Simulation summary

Task: estimate the r²SCAN result for TaPt9Al2 (space group P4/mmm).
Answer: states at the Fermi level 0.39 per eV per atom

Task: estimate the r²SCAN result for AlNiU (space group P-62m).
Answer: states at the Fermi level 0.52 per eV per atom

Q: What does r²SCAN give for LaNiAg (space group Cmcm)?
A: The states at the Fermi level is 0.72 per eV per atom.

Task: estimate the r²SCAN result for AlIrMnNi (space group F-43m).
Answer: states at the Fermi level 0.23 per eV per atom

Q: What does r²SCAN give for AlInSc6 (space group P4/mmm)?
A: The states at the Fermi level is 0.67 per eV per atom.

Task: estimate the r2SCAN+rVV10 result for AuSeTe (space group P2/c).
Answer: states at the Fermi level 0.20 per eV per atom

Task: estimate the r²SCAN result for Fe5Si3 (space group Cmmm).
Answer: states at the Fermi level 0.24 per eV per atom

Q: What does r²SCAN give for C2Sc4SnTe (space group P-6m2)?
A: The states at the Fermi level is 0.42 per eV per atom.

Q: What does r²SCAN give for Mg6AuBi2 (space group P-62m)?
A: The states at the Fermi level is 0.18 per eV per atom.

Q: What does r2SCAN+U give for CsO6W2 (space group I41/amd)?
A: The states at the Fermi level is 0.061 per eV per atom.

Task: estimate the r²SCAN result for AgIn5O8 (space group F-43m).
Answer: states at the Fermi level 0.14 per eV per atom

Q: What does r²SCAN give for AuGe2 (space group Pnnm)?
A: The states at the Fermi level is 0.26 per eV per atom.

Task: estimate the r²SCAN result for HfSbTa (space group I4/mmm).
Answer: states at the Fermi level 0.40 per eV per atom

Task: estimate the r²SCAN result for BiPZr2 (space group P63/mmc).
Answer: states at the Fermi level 0.26 per eV per atom

Q: What does r²SCAN give for O7Rh2Sr3 (space group Ccce)?
A: The states at the Fermi level is 0.37 per eV per atom.

Q: What does r²SCAN give for Ca2O6OsRu (space group P21/m)?
A: The states at the Fermi level is 0.11 per eV per atom.

Task: estimate the r²SCAN result for PtCu3 (space group I4/mmm).
Answer: states at the Fermi level 0.31 per eV per atom

Q: What does r²SCAN give for CoMn2Sn (space group Imm2)?
A: The states at the Fermi level is 0.56 per eV per atom.

Q: What does r²SCAN give for TiNiPd3 (space group C2/m)?
A: The states at the Fermi level is 0.54 per eV per atom.

Q: What does r²SCAN give for InSiTi6 (space group P-6m2)?
A: The states at the Fermi level is 0.64 per eV per atom.

Task: estimate the r²SCAN result for Sc2Zr5In (space group Amm2).
Answer: states at the Fermi level 1.15 per eV per atom

Q: What does r²SCAN give for LaZr5 (space group P-6m2)?
A: The states at the Fermi level is 0.93 per eV per atom.

Q: What does r²SCAN give for Hf2Ni9Y (space group R-3m)?
A: The states at the Fermi level is 0.77 per eV per atom.

Task: estimate the r²SCAN result for Al2IrSr (space group R3m).
Answer: states at the Fermi level 0.38 per eV per atom